Formula & Space group & System & Theory & Remark & ΔE_f [eV atom⁻¹] & experiment \\
\hline
BC11Li2 & Pmm2 & - & r2SCAN & - & -0.10 & - \\
GeRu4Ta3 & Im-3m & - & PBEsol & - & -0.24 & - \\
F5Ge4O29Y14 & P1 & - & r2SCAN & - & -3.25 & - \\
LiNa2SbTe4 & I-4 & - & SevenNet-l3i5 (machine-learned potential) & - & -0.55 & - \\
MoTa2W2 & R-3m & - & r2SCAN & - & -0.08 & - \\
Al5Pd3Ru3Sn & Cmm2 & - & LAK & doubtful: it includes the strain energy of another functional's geometry & -0.70 & - \\
hauerite (MnS2) & - & - & rVV10 & - & -0.51 & formation enthalpy = -223.8 kJ/mol, or -0.7732 eV/atom (hauerite, 298 K) \\
MgP2Pd5Y & P4/mmm & - & r2SCAN & - & -0.91 & - \\
Al2CO & R-3m & - & r2SCAN & - & -1.49 & - \\
Fe5Si4W & P4/mmm & - & TM & doubtful: it includes the strain energy of another functional's geometry & -0.53 & - \\
Cs2O4Pu & I4/mmm & - & r2SCAN & - & -2.45 & - \\
Ge14Ta51 & P2 & spin-restricted & r2SCAN & - & -0.21 & - \\
Cs2Te3 & Immm & - & LDA & doubtful: it includes the strain energy of another functional's geometry & -0.76 & - \\
AuInY2 & P4/mmm & - & r2SCAN & - & -0.77 & - \\
AuCuF2S2 & P2/m & periodic 1/1 multilayer & SCAN+rVV10 & doubtful: it includes the strain energy of another functional's geometry & -0.64 & - \\
Rh5SnSi & P4/mmm & - & r2SCAN & - & -0.40 & - \\